Calculated properties

| Compound | Space group | Method | Abbe number V_d | Δn(ω→0) in the IPA | Spread of the absorption onset energy E_onset between polarisations [eV] | Index of refraction n(λ → ∞) at the independent-particle level | ion-clamped dielectric constant within the independent-particle approximation (IPA) | Photovoltaic efficiency limit for an absorber thickness of 50 nm [%] |
|---|---|---|---|---|---|---|---|---|
| yttrium scandium oxide YSc3O6 | P2_1/m | an independent-particle absorption spectrum (r²SCAN, shifted to HSE06's gap) | 38.9 | 0.067 | 0.41 | 2.04 | 4.17 | 0.0 |